DFT (PBEsol) predicts that YB12 (Fm-3m) has a Poisson's ratio (Hill average) of 0.148, a longitudinal speed of sound in a polycrystal of 11.95 km/s, a transverse speed of sound in a polycrystal of 7.680 km/s and an elastic Debye temperature of 1257 K. In the lab, it shows a Debye temperature of 1040 K.
DFT (PBEsol) gives Lu3 O1 Zr1 (Pm-3m, cubic) a Poisson's ratio (Hill average) of 0.287, a longitudinal speed of sound in a polycrystal of 3.773 km/s, a transverse speed of sound in a polycrystal of 2.063 km/s and an elastic Debye temperature of 251.2 K.
r2SCAN meta-GGA gives Cs2 F6 In1 K1 (Fm-3m, cubic) (at the lattice parameters of Cs2KNiF6) a Poisson's ratio (Hill average) of 0.340, a longitudinal speed of sound in a polycrystal of 4.586 km/s, a transverse speed of sound in a polycrystal of 2.260 km/s and an elastic Debye temperature of 290.0 K.
DFT (PBEsol) predicts that Fr2 I6 K1 Sc1 (Fm-3m, cubic) has a Poisson's ratio (Hill average) of 0.358.